Computed values

* Sb2Se3 (space group C2/m), substitutional Mg on the Sb site (Mg_{Sb}), lattice site 4i, frac. coords [0.3, 0, 0.86]: r2SCAN+rVV10 with HSE06 band edges (0/-1) level relative to the valence band maximum 0.00 eV, (0/-1) level's depth below the conduction band minimum 0.83 eV
* C14H10Cl2N4 (space group C2/c): r2SCAN+rVV10 principal component of the electric field gradient at the chlorine site 35.3 ×10²¹ V/m², Cl-site field-gradient asymmetry parameter 0.10, absolute value of eQV_zz/h at the chlorine nucleus 69.7 MHz, highest nuclear quadrupole resonance frequency of chlorine 34.9 MHz
* PrCu2Sn2 (space group P4/nmm): DFT (r2SCAN) CIE L* 79, CIELAB a* -1, CIELAB b* (+ yellow, − blue) 1, CIELAB chroma 1
* BiNb5 (space group Cmmm), (1 1 0) surface, terminated by a half-occupied layer of Bi, with Nb beneath: DFT (r2SCAN) azimuthally averaged tensile surface stress 3.4 N/m
* PtRh3W (space group P-1): DFT (r2SCAN) calculated SOC-corrected band gap 0.00 eV
* Ag2Zr(SeO3)2F2 (space group Cmce), Zr vacancy, in equilibrium with the phases into which the crystal would decompose: r2SCAN with HSE06 band edges formation energy in the -3 charge state with the Fermi level at the valence band maximum 8.12 eV, formation energy in the -4 charge state with the Fermi level at the valence band maximum 10.71 eV
* AsCNb2 MAX phase: rev-vdW-DF2 G (polycrystalline average) 125 GPa, Young's modulus of a randomly oriented polycrystal 313 GPa, isotropic Poisson's ratio 0.254, elastic tensor component C11 340 GPa, elastic tensor component C12 115 GPa, elastic tensor component C13 165 GPa
* Tl2InPaS5 (space group Cmc21): r2SCAN+rVV10 E_hull 41 meV atom⁻¹, cohesive energy 4.34 eV atom⁻¹, density ρ 6.32 g/cm^3, spin-orbit-corrected formation energy per atom -1.021 eV atom⁻¹
* ordered Ga0.75Al0.25Sb (space group P-43m), substitutional O on the Sb site (O_{Sb}): r2SCAN+rVV10 with HSE06 band edges (remark: further charges may be stable) (+1/-1) level relative to the valence band maximum 0.42 eV, (+1/-1) level's depth below the conduction band minimum 0.64 eV
* AgBaBi (space group P-6m2): r2SCAN+rVV10 principal component of the electric field gradient at the bismuth site -35.8 ×10²¹ V/m², Bi-site field-gradient asymmetry parameter 0.00, absolute value of eQV_zz/h at the bismuth nucleus 365 MHz, highest nuclear quadrupole resonance frequency of bismuth 60.9 MHz
* hexagonal FeGeMn: DFT (r2SCAN) principal component of the electric field gradient at the germanium site 2.27 ×10²¹ V/m², Ge-site field-gradient asymmetry parameter 0.00, absolute value of eQV_zz/h at the germanium nucleus 10.8 MHz, highest nuclear quadrupole resonance frequency of germanium 1.79 MHz
* Ga4ScZr (space group F-43m): DFT (LDA) lowest Γ-point phonon frequency excluding acoustic modes (imaginary reported as negative) 61.85 cm-1
* InNTi3 (space group C2/m): DFT (r2SCAN) shortest Ti–N distance 2.06 Å, shortest Ti–In distance 2.87 Å
* H as an interstitial at the interface of Ti(0001) on 4H-SiC(0001), 3.05×10¹⁴ per cm²: hybrid DFT (HSE06) (remark: the cell has a built-in field; an idealized interface; the same calculation in r2SCAN failed its lab check on Si and Ge) n-type Schottky barrier height 1.02 eV, barrier height for hole injection from the contact 2.12 eV
* Ba2LaTe3 (space group P-3m1): r2SCAN+rVV10 cell volume per atom 39.3 Å3/atom
* congolite (B7ClFe3O13), 600 K: r2SCAN+U lattice thermal conductivity κL 5.2 W m⁻¹ K⁻¹, isotopically pure κph 5.3 W m⁻¹ K⁻¹, κL at 100 nm grain size 3.7 W m⁻¹ K⁻¹, lattice thermal diffusivity αL 1.5 mm²/s, volumetric heat capacity at constant volume 3.56 MJ/(m³ K), heat-capacity-weighted anharmonic phonon linewidth as a percentage of frequency 2.3
* La3Nd2Sn4 (space group P21/c), (20-1) surface: r2SCAN+rVV10 E_surf 1.08 J/m2
* HfMn2Se4 (space group P4_122): DFT (r2SCAN) principal component of the electric field gradient at the hafnium site 2.27 ×10²¹ V/m², Hf-site field-gradient asymmetry parameter 0.55, absolute value of eQV_zz/h at the hafnium nucleus 185 MHz, highest nuclear quadrupole resonance frequency of hafnium 38.4 MHz
* Ba5O14V5 (space group P-3m1), at 8 GPa: DFT (r2SCAN) cell volume per atom 13.6 Å3/atom
* O5V2 (space group Cmcm), valence-band holes: HSE06 + SOC absolute Seebeck coefficient S(T = 600 K) at doping level N = 1e+18 cm⁻³ 845 μV/K, absolute Seebeck coefficient S(T = 600 K) at doping level N = 1e+19 cm⁻³ 646 μV/K, absolute Seebeck coefficient S(T = 600 K) at doping level N = 1e+20 cm⁻³ 448 μV/K, absolute Seebeck coefficient S(T = 600 K) at doping level N = 1e+21 cm⁻³ 248 μV/K
* Li2Ga7 (space group Cm): r2SCAN shifted to the HSE06 gap index of refraction at 589 nm for light polarized 17° from the c-axis 5.68, refractive index nb at 589 nm 5.76, refractive index at 589 nm for light polarized at 42° to a 6.07
* BaO7Si2Ti (space group C2): r2SCAN + SOC valence-band spin-splitting energy 3 meV, spin splitting of the conduction band 0.00 meV
* Cr3Cu2NbS8 (space group C2): DFT (r2SCAN) occupied S 3p band centre relative to EF -3.78 eV
* monazite-type BiO4P: DFT (r2SCAN) E_form -2.09 eV atom⁻¹; vs expt.: formation enthalpy = -1173 kJ/mol (monoclinic)
* Cl8Co3Tl2 (space group C2/m): r2SCAN+U+rVV10 mh* (12° from a) 0.76 m0, hole effective mass along the b axis 3.5 m0, mh at 12° to the (001) plane normal 3.8 m0
* Cr3O24P6W (space group P1): r2SCAN+U average Bader charge of Cr 2.23 e, average Bader charge of W 3.35 e, average Bader charge of P 3.91 e, average Bader charge of O -1.40 e
* AsS2 (space group P2_1), substitutional N on the S site (N_{S}), Wyck. 2a, frac. coords. 0.32 0.51 0.98: r2SCAN+rVV10 with HSE06 band edges (0/-1) level relative to the valence band maximum 0.86 eV, (0/-1) level's depth below the conduction band minimum 1.19 eV
* mikasaite (Fe2O12S3), (01-12) surface, terminated by a half-occupied layer of O, with O beneath: r2SCAN+U local moment on the iron atoms nearest the surface 3.92 Bohr magnetons
* GeIn2N4Zn (space group Pmn2_1), (1 1 0) surface: r2SCAN+rVV10 E_surf 1.63 J/m2
* antifluorite CMg2: optB86b-vdW compression modulus 95 GPa; vs expt.: bulk modulus = 87 GPa (cubic)
* AsMnO6Rh (space group P-31c): r2SCAN+U cell volume per atom 10.2 Å3/atom
* FeNa3O8Tl3 (space group C2/m): DFT (r2SCAN) E_hull 47 meV atom⁻¹, cohesive energy 3.68 eV atom⁻¹, density ρ 7.02 g/cm^3, spin-orbit-corrected formation energy per atom -1.201 eV atom⁻¹